DFT results

tetragonal Sr2Au4Zn3Bi in P-4m2, No. 115 / r2SCAN / interband ε2 (0.5 eV): 101 / interband ε2 (0.75 eV): 57 / interband ε2 (1 eV): 50 / interband ε2 (1.25 eV): 33 / interband ε2 (1.5 eV): 27 / interband ε2 (2 eV): 17
AgAlO2 in Pna21, holes / r²SCAN with spin–orbit coupling (remark: The undoped crystal's own electrons and holes change the coefficient by 10 μV/K or more up to 10¹⁸ per cm³ at 900 K, and the second set's often at heavier doping and lower temperature too. Those values hang on the gap, and on giving electrons and holes the same relaxation time. r2SCAN usually makes a gap too narrow. HSE06 gives these bands a gap of 2.35 eV) / highest power factor over relaxation time (300 K): 11 ×10¹⁰ W/(m K² s) / highest power factor over relaxation time (600 K): 17 ×10¹⁰ W/(m K² s) / highest power factor over relaxation time (900 K): 17 ×10¹⁰ W/(m K² s)
fluorcaphite (SrCa4(PO4)3F) / r2SCAN / bulk modulus: 93 GPa
rhombohedral Y4MgAg2Au in R-3m, No. 166 / r2SCAN / absorption of a small sphere in water (400 to 700 nm): 26 μm²/μm³ / absorption of a small sphere in water (700 to 1350 nm): 8.2 μm²/μm³
trigonal AgAsF6 in P-31c, No. 163 / r2SCAN / distance to the next valence band: 0.00 eV
tetragonal SrZnGe3 in I4mm, No. 107 / r2SCAN / interband ε2 (0.5 eV): 47 / interband ε2 (0.75 eV): 24 / interband ε2 (1 eV): 19 / interband ε2 (1.25 eV): 12 / interband ε2 (1.5 eV): 9.2 / interband ε2 (2 eV): 14
monoclinic Sr2RhF7 in P21/c, No. 14 / r2SCAN / mean on site force constant (Sr): 119 N/m / mean on site force constant (Rh): 596 N/m / mean on site force constant (F): 119 N/m
ZrRhSn in P-62m / r2SCAN / resistivity times mean free path along worst axis: 235 ×10⁻¹⁶ Ω m²
MnSb4Se7 in Cm / r²SCAN+rVV10 / largest spin moment within a sphere: 4.32 μB
trigonal UAs2O6 in P-3m1, No. 164 / MS0 / formation energy: -1.78 eV per atom
tetragonal La3Co2B2N3 in I4/mmm, No. 139, (110) facet, terminated by a half layer of Co over La3B2N3 / r2SCAN / surface energy: 1.15 J/m²
hexagonal YRu in P63/mmc, No. 194 / r2SCAN / states at the Fermi level: 0.39 per eV per atom